First-principles data

Crystal	Symmetry	Functional	Volume [Å³/atom]
Sr<sub>5</sub>Ga<sub>2</sub>Sn<sub>5</sub>	C2/m	DFT (r2SCAN)	32.3